Calculated properties

r2SCAN predicts that Sc$_4$GaSnC$_2$ (P-6m2) has a field gradient Vzz (C) of 0.51 ×10²¹ V/m² and a field gradient's asymmetry (C) of 0.00.
r2SCAN gives La2Ni2Cu3 (C2/m) a field gradient Vzz (La) of 15.9 ×10²¹ V/m², a field gradient's asymmetry (La) of 0.47, a quadrupole coupling size (La) of 79.1 MHz, a highest NQR line (La) of 16.5 MHz, a field gradient Vzz (Ni) of 7.65 ×10²¹ V/m² and a field gradient's asymmetry (Ni) of 0.03.
r2SCAN predicts that Y$_2$PdCu (P4/mmm) has a field gradient Vzz (Cu) of 0.94 ×10²¹ V/m², a field gradient's asymmetry (Cu) of 0.00, a quadrupole coupling size (Cu) of 5.00 MHz and a highest NQR line (Cu) of 2.50 MHz.
r²SCAN+rVV10 gives NaYGeCl$_6$ (P-31c) a field gradient Vzz (Na) of 0.063 ×10²¹ V/m², a field gradient's asymmetry (Na) of 0.00, a quadrupole coupling size (Na) of 0.159 MHz, a highest NQR line (Na) of 0.079 MHz, a field gradient Vzz (Y) of 1.52 ×10²¹ V/m² and a field gradient's asymmetry (Y) of 0.00.
r2SCAN predicts that BaZn$_3$ (Pmmn) has a field gradient Vzz (Ba) of -8.01 ×10²¹ V/m², a field gradient's asymmetry (Ba) of 0.65, a quadrupole coupling size (Ba) of 45.7 MHz and a highest NQR line (Ba) of 24.4 MHz.
r2SCAN predicts that Rh3PdB2 (Pm) has a field gradient Vzz (Pd) of -4.15 ×10²¹ V/m², a field gradient's asymmetry (Pd) of 0.49, a quadrupole coupling size (Pd) of 66.2 MHz and a highest NQR line (Pd) of 19.0 MHz.
r²SCAN+rVV10 gives CaSnS$_2$F (P4/nmm) a field gradient Vzz (F) of 1.54 ×10²¹ V/m² and a field gradient's asymmetry (F) of 0.00.
r2SCAN gives LaAu2Ga3 (C2/m) a field gradient Vzz (La) of 5.42 ×10²¹ V/m², a quadrupole coupling size (La) of 27.0 MHz and a highest NQR line (La) of 5.78 MHz.
r²SCAN+rVV10 predicts that C$_{12}$H$_8$CuN$_2$O$_4$ (C2/c) has a field gradient Vzz (Cu) of 6.26 ×10²¹ V/m², a field gradient's asymmetry (Cu) of 0.70, a quadrupole coupling size (Cu) of 33.3 MHz and a highest NQR line (Cu) of 18.0 MHz.
r2SCAN gives LaAu$_6$Al$_4$ (P-6m2) a field gradient Vzz (La) of -7.13 ×10²¹ V/m², a field gradient's asymmetry (La) of 0.00, a quadrupole coupling size (La) of 35.5 MHz and a highest NQR line (La) of 7.61 MHz.
r2SCAN predicts that Na$_3$Sc$_3$ZrS$_8$ (R-3m) has a field gradient Vzz (Na) of -0.31 ×10²¹ V/m², a field gradient's asymmetry (Na) of 0.41, a quadrupole coupling size (Na) of 0.783 MHz, a highest NQR line (Na) of 0.402 MHz, a field gradient Vzz (Sc) of -0.138 ×10²¹ V/m² and a field gradient's asymmetry (Sc) of 0.56.
r2SCAN predicts that BaCaSn3 (Cmce) has a field gradient Vzz (Ca) of 1.22 ×10²¹ V/m², a field gradient's asymmetry (Ca) of 0.69, a quadrupole coupling size (Ca) of 1.20 MHz and a highest NQR line (Ca) of 0.245 MHz.